At the r2SCAN level, silicon pyrophosphate [P63/m] shows a depth of the in-gap state of the self-trapped hole of 2.51 eV and a self-trapping energy for holes of 0.85 eV.

According to r2SCAN, ErLiO2 [P21/c] has a depth of the in-gap state of the self-trapped hole of 1.58 eV and a self-trapping energy for holes of 0.46 eV.

At the r2SCAN level, glaserite-type Cs3Mo2NaO8 shows a depth of the in-gap state of the self-trapped hole of 2.81 eV and a self-trapping energy for holes of 0.99 eV.